Calculated properties

Compound & Symmetry & Theory & Magnetic moment [μB per atom] \\
\hline
TiRuRhIn intermetallic & F$\bar{4}$3m, no. 216 & DFT-r2SCAN & 0.00 \\
YThSb2Te2 & P4mm & r2SCAN+rVV10 & 0.00 \\
Ti3O2N2H & P-3m1 & DFT-PBE & 0.00 \\
GdCu5 & P6/mmm & DFT-PBE & 0.00 \\
KCu$_3$V$_4$O$_{12}$ (potassium copper vanadium oxide) & Im$\bar{3}$, no. 204 & DFT-r2SCAN & 0.00 \\
TcAsS & P$\bar{1}$, no. 2 & DFT-r2SCAN & 0.00 \\
LiV$_2$F$_6$ (lithium vanadium fluoride) & P$\bar{3}$1c, no. 163 & r2SCAN+rVV10 & 0.56 \\
Cr$_3$NiB$_6$ (chromium nickel boride) & Amm2, no. 38 & DFT-r2SCAN & 0.22 \\